When Ca3Ni4Al4 in I-43m, cubic is calculated with r²SCAN, the bulk modulus is 81 GPa.

When LiAuThTe3 in Cmcm, orthorhombic is calculated with HSE, the calculated band gap is 0.98 eV.